Simulation summary

Within DFT-PBEsol, hexagonal TiNbMoB6 (No. 187) is found to have a unit cell volume (Z = 1) of 78.12 Å³.